{"compound": "Pb1 Se1 Te1 Zn1", "space_group": "R3m, No. 160", "method": "LDA", "cell volume (hexagonal axes, Z = 3) [Å³]": 373.0}
{"compound": "Cs1 Np1 O5 Sr2", "space_group": "Immm, No. 71", "method": "r2SCAN+U", "cell volume (18 atoms) [Å³]": 330.5, "volume per atom [Å³]": 18.36}
{"compound": "Al6 As2 N1 P3", "space_group": "Pm, No. 6", "method": "r2SCAN", "cell volume (Z = 1) [Å³]": 229.7}
{"compound": "Ca1 P1 Pd1", "space_group": "P-6m2, No. 187", "method": "r2SCAN", "cell volume [Å³]": 59.55, "number of formula units Z": 1}